Computed values

[DFT-r2SCAN] VPd2LaO6 (P4_2/nbc, tetragonal): net magnetic moment = 0.00 μB per formula unit